r²SCAN predicts that Ni9Fe2Sb (P4/mmm) has a states at the Fermi level per eV per atom of its element (Fe 3d) of 0.21, a states at the Fermi level per eV per atom of its element (Ni 3d) of 0.59, a states at the Fermi level per eV per atom of its element (Sb 5s) of 0.017 and a states at the Fermi level per eV per atom of its element (Sb 5p) of 0.24.
r²SCAN gives AlAu14Cu (Amm2) a states at the Fermi level per eV per atom of its element (Cu 3d) of 0.10, a states at the Fermi level per eV per atom of its element (Au 5d) of 0.093 and a states at the Fermi level per eV per atom of its element (Al 3p) of 0.46.
r2SCAN+U predicts that NiPO4 (C2) has a states at the Fermi level per eV per atom of its element (Ni 3d) of 0.13, a states at the Fermi level per eV per atom of its element (P 3p) of 0.004 and a states at the Fermi level per eV per atom of its element (O 2p) of 0.12.
r²SCAN predicts that AlIn4Ag3Ba2 (P-4m2) has a states at the Fermi level per eV per atom of its element (Ba 5d) of 0.61, a states at the Fermi level per eV per atom of its element (Ag 4d) of 0.059, a states at the Fermi level per eV per atom of its element (In 5s) of 0.044, a states at the Fermi level per eV per atom of its element (In 5p) of 0.62 and a states at the Fermi level per eV per atom of its element (Al 3p) of 0.26.
r²SCAN gives ZnMoNb14 (P4/mmm) a states at the Fermi level per eV per atom of its element (Nb 4d) of 1.00, a states at the Fermi level per eV per atom of its element (Mo 4d) of 0.72 and a states at the Fermi level per eV per atom of its element (Zn 3d) of 0.041.
r²SCAN gives RuYGe (Pnma) a states at the Fermi level per eV per atom of its element (Y 4d) of 0.72, a states at the Fermi level per eV per atom of its element (Ru 4d) of 0.93, a states at the Fermi level per eV per atom of its element (Ge 4s) of 0.024 and a states at the Fermi level per eV per atom of its element (Ge 4p) of 0.50.
r²SCAN predicts that Y3Au2Zn4 (C2/m) has a states at the Fermi level per eV per atom of its element (Y 4d) of 1.04, a states at the Fermi level per eV per atom of its element (Au 5d) of 0.072 and a states at the Fermi level per eV per atom of its element (Zn 3d) of 0.009.
r²SCAN predicts that Al4Mo3Hf2 (Fmmm) has a states at the Fermi level per eV per atom of its element (Hf 5d) of 0.72, a states at the Fermi level per eV per atom of its element (Mo 4d) of 0.51 and a states at the Fermi level per eV per atom of its element (Al 3p) of 0.30.
r²SCAN predicts that YSc3Cu2 (Pmc21) has a states at the Fermi level per eV per atom of its element (Y 4d) of 1.00, a states at the Fermi level per eV per atom of its element (Sc 3d) of 0.97 and a states at the Fermi level per eV per atom of its element (Cu 3d) of 0.070.
r²SCAN gives Pb3NiPr5 (P63/mcm) a states at the Fermi level per eV per atom of its element (Pr 5d) of 1.06, a states at the Fermi level per eV per atom of its element (Ni 3d) of 0.43, a states at the Fermi level per eV per atom of its element (Pb 6s) of 0.014 and a states at the Fermi level per eV per atom of its element (Pb 6p) of 0.25.
r²SCAN predicts that Eu2MgIrO6 (P21/c) has a states at the Fermi level per eV per atom of its element (Eu 5d) of 0.066, a states at the Fermi level per eV per atom of its element (Eu 4f) of 2.35, a states at the Fermi level per eV per atom of its element (Ir 5d) of 1.47 and a states at the Fermi level per eV per atom of its element (O 2p) of 0.20.
r²SCAN gives GaTi2Si (P21/m) a states at the Fermi level per eV per atom of its element (Ti 3d) of 0.89, a states at the Fermi level per eV per atom of its element (Ga 4s) of 0.004, a states at the Fermi level per eV per atom of its element (Ga 4p) of 0.086 and a states at the Fermi level per eV per atom of its element (Si 3p) of 0.053.
r²SCAN predicts that SnRh2Y2 (C2/c) has a states at the Fermi level per eV per atom of its element (Y 4d) of 0.73, a states at the Fermi level per eV per atom of its element (Rh 4d) of 0.52, a states at the Fermi level per eV per atom of its element (Sn 5s) of 0.037 and a states at the Fermi level per eV per atom of its element (Sn 5p) of 0.53.
r²SCAN predicts that LaY2Pt2AgIn3 (Amm2) has a states at the Fermi level per eV per atom of its element (La 5d) of 0.64, a states at the Fermi level per eV per atom of its element (La 4f) of 0.072, a states at the Fermi level per eV per atom of its element (Y 4d) of 0.58, a states at the Fermi level per eV per atom of its element (Pt 5d) of 0.16, a states at the Fermi level per eV per atom of its element (Ag 4d) of 0.046 and a states at the Fermi level per eV per atom of its element (In 5s) of 0.030.
r2SCAN+rVV10 gives AmRbSe4 (P4/nbm) a states at the Fermi level per eV per atom of its element (Am 6d) of 0.090, a states at the Fermi level per eV per atom of its element (Am 5f) of 1.39 and a states at the Fermi level per eV per atom of its element (Se 4p) of 0.15.
r²SCAN gives Pd8SiBi2 (C2/m) a states at the Fermi level per eV per atom of its element (Pd 4d) of 0.26, a states at the Fermi level per eV per atom of its element (Si 3p) of 0.28, a states at the Fermi level per eV per atom of its element (Bi 6s) of 0.063 and a states at the Fermi level per eV per atom of its element (Bi 6p) of 0.49.